Simulation summary

Mo2HfSi2C5 [P3m1, No. 156] was studied in r2SCAN+SOC, where its volume of the conventional unit cell equals 123.3 Å³ and its number of atoms in the cell equals 10.

Al4GaIn3Sb3As5 [Pm, No. 6] was studied in MACE-MPA-0 (machine-learned potential), where its cell volume V equals 447.0 Å³, its number of formula units Z equals 1 and its volume per atom equals 27.94 Å³.

Within r2SCAN+rVV10, FeAgS2 [P-4m2, No. 115] is found to have a cell volume V of 81.84 Å³, a number of atoms in the cell of 4 and a volume per atom of 20.46 Å³.

Within r2SCAN, Ga3AlP2Bi2 [P3m1, No. 156] is found to have a unit cell volume of 205.6 Å³ and a number of formula units Z of 1.

CaPt3O4 [Pm-3n] was studied in r2SCAN+rVV10, where its volume of the conventional unit cell (16 atoms) equals 193.4 Å³.

Within r2SCAN, NbSi4C5 [P3m1] is found to have a volume of the unit cell of 111.4 Å³, a number of formula units Z of 1 and a volume per atom of 11.14 Å³.

MnP-type NiSi was studied in PBE, where its conventional cell volume (Z = 4) equals 97.77 Å³.

cubic perovskite PaBaO3 was studied in r2SCAN, where its unit cell volume (Z = 1) equals 90.55 Å³ and its volume per atom equals 18.11 Å³.

Within r2SCAN, AlGaIn2P4 [R3m, No. 160] is found to have a volume of the conventional unit cell (hexagonal axes) of 551.6 Å³ and a number of formula units Z of 3.

Na4Sr2Se3S [Cm, No. 8] was studied in SevenNet-0 (machine-learned potential), where its unit cell volume equals 550.4 Å³, its number of atoms in the cell equals 20 and its volume per atom equals 27.52 Å³.

Eu2H3Br [P-3m1, No. 164] was studied in SevenNet-l3i5+D3(BJ) (machine-learned potential), where its volume of the unit cell equals 98.45 Å³, its number of formula units Z equals 1 and its volume per atom equals 16.41 Å³.

CrNaF4 [P2_1/c, No. 14] was studied in r2SCAN+U, where its unit cell volume (Z = 2) equals 149.3 Å³ and its volume per atom equals 12.44 Å³.

InTi3O6 [R3, No. 146] was studied in PBEsol, where its unit cell volume (hexagonal axes, 30 atoms) equals 329.3 Å³.

Within r2SCAN+D4, AuOBr [P21/c] is found to have a unit cell volume (Z = 4) of 247.0 Å³ and a volume per atom of 20.58 Å³.

Within PBEsol, mitrofanovite Pt3Te4 [R-3m] is found to have a unit cell volume (hexagonal axes) of 486.2 Å³, a number of formula units Z of 3 and a volume per atom of 23.15 Å³.

Within r2SCAN, Ag4Mg4Sr3 [Immm, No. 71] is found to have a unit cell volume (Z = 2) of 581.7 Å³.

Within PBEsol, AlGaN2 [Cm, No. 8] is found to have a unit cell volume of 174.7 Å³ and a number of atoms in the cell of 16.

defect chalcopyrite Al2ZnSe4 was studied in PBE, where its cell volume V (14 atoms) equals 348.0 Å³.

Within rSCAN, Al4CuCo2Mo [R-3m, No. 166] is found to have a cell volume (hexagonal axes, 24 atoms) of 305.8 Å³.

Within PBEsol, GeTeSe [P3m1, No. 156] is found to have a unit-cell volume of 70.84 Å³ and a number of atoms in the cell of 3.

Within r2SCAN, Cu10Si3 [P-43m, No. 215] is found to have a volume of the conventional unit cell of 611.0 Å³ and a number of atoms in the cell of 52.

PdY3 [Pnma, No. 62] was studied in MACE-MPA-0 (machine-learned potential), where its unit-cell volume (Z = 4) equals 448.9 Å³ and its volume per atom equals 28.06 Å³.

Sc3Th [Pm-3m, No. 221] was studied in PET-MAD-S 1.6 (machine-learned potential), where its unit-cell volume (Z = 1) equals 106.8 Å³.

Within r2SCAN, MoZrCSi [R3m, No. 160] is found to have a conventional cell volume (hexagonal axes, Z = 3) of 174.6 Å³.